Calculated properties

formula; space group; system; theory; result
ZrGe; Cmcm, No. 63; spin-orbit: if heavy; phonons alone in r2SCAN, at 300 K; "phonon-limited resistivity at 300 K in r2SCAN, with any correction for spin-orbit coupling 25.82 μΩ cm; mean free path of electrons at 300 K in r2SCAN, with any correction for spin-orbit coupling 10.5 nm"
Y₂ZnTe; R-3m, No. 166; spin-orbit: if heavy; the Boltzmann equation for a metal (on r2SCAN's electron-phonon coupling, with PBEsol's spin-orbit correction); "phonon-limited resistivity at 300 K in r2SCAN, with any correction for spin-orbit coupling 49.63 μΩ cm; phonon-limited resistivity at 300 K along the best direction 43.31 μΩ cm; ratio of the highest to the lowest resistivity by direction 1.62; mean free path of electrons at 300 K in r2SCAN, with any correction for spin-orbit coupling 4.7 nm; Drude lifetime of the electrons at 300 K in r2SCAN, with any correction for spin-orbit coupling 8.8 fs; resistivity at 300 K of a square wire 8 nm wide in r2SCAN, with any correction for spin-orbit coupling 60.8 μΩ cm"
Y₄GaSe₃; I4/mmm, No. 139; spin-orbit: if heavy; phonons alone in r2SCAN, at 300 K; "phonon-limited resistivity at 300 K in r2SCAN, with any correction for spin-orbit coupling 45.18 μΩ cm; mean free path of electrons at 300 K in r2SCAN, with any correction for spin-orbit coupling 7.7 nm"